Simulation summary

Task: estimate the r²SCAN with HSE06's shift result for amorphous 50.4In₂O₃-42.1SnO₂-7.5ZnO (mol%) (remark: a learned potential made the glass).
Answer: index of refraction (n) for 633 nm light 2.127

Task: estimate the HSE12 result for a (100)-cut slab of KMnF₃ (roughly 9 Å in thickness, outermost F sites occupied by Cl).
Answer: maximum atom-resolved spin moment 4.460 μB

Q: What does r²SCAN with HSE06 band edges give for F_O in ordered Mg₀.₂₅Zn₀.₇₅O in No. 31 (2a (0, 0.83, 0.12))?
A: The (0/1+) donor level above the valence band is 3.15 eV and the donor ionization energy (0/1+) is 0.06 eV.

Q: What does DFT-PBEsol give for 2H-WSe2 in P63/mmc (+3.38% shear strain between [1-100] and [11-20]) (remark: doubtful)?
A: The electron effective mass is 0.50 m₀.